Computed values

Task: estimate the HSE06 hybrid DFT result for BaTa2O6 (P-31m) (temperature: 300).
Answer: c-axis lattice thermal conductivity at 300 K from the Boltzmann transport equation with HSE06 1.82 W/(m·K)

Q: What does HSE06 hybrid DFT give for monazite-type PrVO4 (temperature: 300)?
A: The c-axis lattice thermal conductivity at 300 K from the Boltzmann transport equation with HSE06 is 2.28 W/(m·K).